First-principles data

| compound | space group | theory | remark | hole effective mass (harmonic mean over directions) [m0] |
|---|---|---|---|---|
| C₁₀H₂F₂O₂S₂ | C2/c | rVV10 | doubtful | 5.653 |
| BaSeBr | Immm | PBEsol+D3(BJ) | doubtful | 1.965 |
| YSc₆AlN₈ | Cmmm | BEEF-vdW | doubtful: the gap is so narrow that the bands may be inverted | 0.355 |
| ScCoH₆ | R3̄m | GAM | doubtful: the gap is so narrow that the bands may be inverted | 0.170 |